Simulation summary

We ran PBEsol, harmonic, at constant volume on YMgZn2 (Fm-3m, No. 225) and found that its PBEsol harmonic phonon heat capacity CV at 298 K is 94.8 J/(mol K).